Simulation summary

r2SCAN gives Sc5TiAg4 in P4/mmm an E above hull of 32 meV per atom, a cohesive energy of the solid of 3.82 eV/atom, a DOS(E_F) of 0.73 per eV per atom, a bare Sommerfeld coefficient of 17.2 mJ/(mol K²) and a D_calc of 5.79 g/cc.
r2SCAN gives Zr4AgIn5 in P4/mmm an E above hull of 37 meV per atom, a cohesive energy of the solid of 4.11 eV/atom, a DOS(E_F) of 0.53 per eV per atom, a bare Sommerfeld coefficient of 12.4 mJ/(mol K²) and a D_calc of 8.09 g/cc.
r2SCAN predicts that VRuAs in P-62m has an E above hull of 30 meV per atom, a cohesive energy of the solid of 5.05 eV/atom, a DOS(E_F) of 0.55 per eV per atom, a bare Sommerfeld coefficient of 3.90 mJ/(mol K²) and a D_calc of 8.59 g/cc.
r2SCAN predicts that intermetallic Sc4Zr5 in I4/mmm has an E above hull of 67 meV per atom, a cohesive energy of the solid of 4.90 eV/atom, a DOS(E_F) of 1.37 per eV per atom, a bare Sommerfeld coefficient of 29.07 mJ/(mol K²) and a D_calc of 4.92 g/cc.
r2SCAN predicts that MnAsTe in P2_1/c has an E above hull of 102 meV per atom, a cohesive energy of the solid of 3.09 eV/atom, a DOS(E_F) of 0.22 per eV per atom, a bare Sommerfeld coefficient of 1.56 mJ/(mol K²), a D_calc of 5.98 g/cc and a SOC-corrected formation energy of -0.299 eV/atom.
PBEsol+DMFT predicts that intermetallic NbMo2 (10-10) in P-3m1 (film 11.6 angstroms in thickness) has a Sommerfeld coefficient γ of 5.922 mJ/(mol K²).
r2SCAN predicts that intermetallic Zr3NbIn2 in Cmmm has an E above hull of 28 meV per atom, a cohesive energy of the solid of 5.01 eV/atom, a DOS(E_F) of 0.61 per eV per atom, a bare Sommerfeld coefficient of 8.64 mJ/(mol K²) and a D_calc of 7.66 g/cc.
PBEsol+DMFT predicts that the strontium ruthenium iron boride SrRuFeB2 in I-4m2 has a Sommerfeld coefficient γ of 37.430 mJ/(mol K²).
r2SCAN gives intermetallic LaGd2Mg3Ir3 in Amm2 an E above hull of 7 meV per atom, a cohesive energy of the solid of 4.93 eV/atom, a DOS(E_F) of 0.46 per eV per atom, a bare Sommerfeld coefficient of 9.81 mJ/(mol K²), a D_calc of 9.56 g/cc and a SOC-corrected formation energy of -0.632 eV/atom.
r2SCAN gives intermetallic Y3Mg3Ir2Al in P-62m an E above hull of 102 meV per atom, a cohesive energy of the solid of 4.44 eV/atom, a DOS(E_F) of 0.53 per eV per atom, a bare Sommerfeld coefficient of 11.25 mJ/(mol K²), a D_calc of 6.48 g/cc and a SOC-corrected formation energy of -0.506 eV/atom.
PBEsol+DMFT gives La3Ru2Ge3 in C2/m a Sommerfeld coefficient γ of 11.840 mJ/(mol K²).
r2SCAN+DMFT at 600 K with a fixed double counting gives intermetallic TaNiPt2 in Pmmn a proportion of states on the magnetic ions at the poorer edge of the DMFT band gap, defined as 0 if the gap is absent or set by a broad band of 0.00 % and an electronic heat capacity coefficient by DMFT of 4.48 mJ/(mol K²).
r2SCAN gives intermetallic BaMg4 in I4/mmm an E above hull of 82 meV per atom, a cohesive energy of the solid of 1.78 eV/atom, a DOS(E_F) of 0.51 per eV per atom, a bare Sommerfeld coefficient of 6.00 mJ/(mol K²) and a D_calc of 2.59 g/cc.
r2SCAN gives intermetallic Ca4RhCu in C2/c an E above hull of 31 meV per atom, a cohesive energy of the solid of 3.15 eV/atom, a DOS(E_F) of 0.53 per eV per atom, a bare Sommerfeld coefficient of 7.50 mJ/(mol K²) and a D_calc of 3.22 g/cc.
r2SCAN+rVV10 gives Sb2Se in C2/m an E above hull of 76 meV per atom, a cohesive energy of the solid of 2.85 eV/atom, a DOS(E_F) of 0.31 per eV per atom, a bare Sommerfeld coefficient of 2.22 mJ/(mol K²), a D_calc of 6.23 g/cc and a SOC-corrected formation energy of -0.080 eV/atom.
r2SCAN predicts that the rubidium silver palladium fluoride Rb3Ag2PdF9 in P-3m1 has an E above hull of 0.0 meV per atom, a cohesive energy of the solid of 3.45 eV/atom, a DOS(E_F) of 0.15 per eV per atom, a bare Sommerfeld coefficient of 5.2 mJ/(mol K²) and a D_calc of 5.06 g/cc.